Within DFT-r2SCAN, hexagonal MgMn₆P₄ (P6̄m2) is found to have a V_zz at the Mg nucleus of 0.17 ×10²¹ V/m², a Mg-site field-gradient asymmetry parameter of 0.64, a magnitude of the Mg quadrupole coupling constant of 0.806 MHz and a maximum magnesium nuclear quadrupole resonance (NQR) frequency of 0.226 MHz. Within DFT-r2SCAN, tetragonal Mg₂Rh₄AlSi (P4/mmm) is found to have a volume of 13.4 Å³/atom. Within r²SCAN+rVV10, Sr3MnAs3 (Pnma) is found to have an average on-site force constant of Sr of 70 N/m, an average on-site force constant of Mn of 101 N/m and an average on-site force constant of As of 82 N/m. Within DFT-r2SCAN, tetragonal LaMoRuP₂ (I4̄m2) is found to have a V_zz at the P nucleus of -4.19 ×10²¹ V/m² and a P-site field-gradient asymmetry parameter of 0.90.